Within r²SCAN, Co2 La2 Ni1 in C2/m is found to have a unit cell volume of 391.4 Å³ and a number of atoms in the cell of 20.
Cu2ZnGeSe3Te in Cm was studied in r²SCAN, where its unit cell volume (16 atoms) equals 369.1 Å³.
B1 Ca3 O3 Sb1 in P63/mmc was studied in r²SCAN, where its unit cell volume (16 atoms) equals 291.5 Å³.
Hf2B2O7 in Pnma was studied in HSE, where its unit cell volume equals 426.8 Å³ and its number of atoms in the cell equals 44.
F6 Na1 Sr1 Zn1 in P312 was studied in r²SCAN, where its unit cell volume equals 132.2 Å³ and its number of formula units Z equals 1.
IrPd5Ni6 in Pmm2 was studied in GGA-PBEsol, where its unit cell volume (Z = 1) equals 151.4 Å³ and its volume per atom equals 12.62 Å³.
Within r2SCAN+D3(BJ), B1 barium telluride is found to have a unit cell volume of 346.1 Å³ and a number of atoms in the cell of 8.
Cs4SrH6 in R-3c was studied in HSE, where its unit cell volume (hexagonal axes) equals 1899 Å³, its number of atoms in the cell equals 66 and its volume per atom equals 28.78 Å³.
Within r2SCAN+rVV10, SbTeSe3 in P21/m is found to have a unit cell volume of 280.5 Å³ and a number of atoms in the cell of 10.
Within r2SCAN+rVV10, VSeI in P21/m is found to have a unit cell volume of 162.3 Å³, a number of formula units Z of 2 and a volume per atom of 27.05 Å³.
Co1 Cu1 Ni1 Ti1 in F-43m was studied in revTPSS, where its unit cell volume (Z = 4) equals 187.2 Å³.
CdPb3SeTe3 in R3m was studied in GGA-PBEsol, where its unit cell volume (hexagonal axes) equals 730.2 Å³ and its number of formula units Z equals 3.